Within rev-vdW-DF2, trigonal ordered ZrS$_{0.5}$Se$_{0.5}$Te [P3m1] is found to have a volume of the conventional unit cell (6 atoms) of 161.5 Å³ and a volume per atom of 26.92 Å³.